Computed values

According to PBEsol, monoclinic YCuSnSeS2 [Cc] has a unit cell volume (Z = 4) of 509.1 Å³.